Calculated properties

formula, system, method, single-axis instantaneous local moment (frontier-band DMFT) [μB]
perovskite CrO3Sr, "bands: r2scan, kelvin: 600", r²SCAN+DMFT on the frontier bands at 600 K, 1.95